First-principles data

cubic magnesium germanide by PBEsol → a 6.359 angstrom, ρ 3.132 g/cm3, average nearest-neighbour interatomic distance 2.753 angstrom, average distance between Ge and its 8 nearest neighbours 2.753 angstrom [lab value: a = 6.361 Å (CaF2 type, X-ray powder diffraction), density 3.086 g/cm³]
stillwellite-type barium borophosphate by an optimally tuned hybrid (PBE-based, with a spin-orbit correction) → calculated Eg^dir − Eg (optimally tuned hybrid) 0.00 eV
Al2NiMgCaSi in Cmcm by r2SCAN → ρ 3.19 g/cm3, atomization energy per atom 3.76 eV atom⁻¹, DOS(EF) 0.435 per eV per atom
Mo6Sb11Te3 in Imm2 by PBE → enthalpy of formation -0.09 eV atom⁻¹
Nb2Ta in Fd-3m, on the lattice of TaV2 by PBEsol → average nearest-neighbour interatomic distance 2.636 angstrom, Nb-site bond length averaged over the 6 nearest neighbours 2.493 angstrom
SrS in Fm-3m, on the lattice of BaS by GW (G0W0@PBE) → calculated lowest direct band-gap energy E_dir 4.239 eV [lab value: unstrained SrS (NaCl type, Fm-3m): smallest direct gap 4.83 eV (single crystal, 2 K, direct gap at X point)]
Al3AgPtCo in P4mm by PBEsol → ρ 8.851 g/cm3, average nearest-neighbour interatomic distance 2.570 angstrom, a 2.942 angstrom, unit-cell parameter c 9.599 angstrom, Ag-site bond length averaged over the 8 nearest neighbours 2.778 angstrom
ZnBaSi in P-6m2 by PBEsol → magnetic moment 0.00 μ_B/atom
Sb2AlP3 in I-4m2 by r2SCAN+D3(BJ) → volume per atom 24.8 Å³ per atom
CuBe3 in P63/mmc by r2SCAN with the coupling to phonons → r2SCAN Sommerfeld coefficient 2.78 mJ/(mol K²)
L21 InCu2Ti by PET-OMAD-S (machine-learned potential) → VRH shear modulus G 43.69 GPa, polycrystalline Young's modulus (Hill) 117.4 GPa, elastic modulus C11 148.5 GPa, elastic modulus C12 113.1 GPa, elastic modulus C44 78.75 GPa, νH 0.343
palladium(II) bromide in P2_1/c by rev-vdW-DF2 → calculated Eg (direct) 0.90 eV